r2SCAN predicts that orthorhombic CaRhGa₄ (space group Pmma) has a K0 of 84 GPa.

HSE06 predicts that tetragonal Al₄SnSb₂Te (space group I4̄) has a theoretical electronic band gap of 1.45 eV.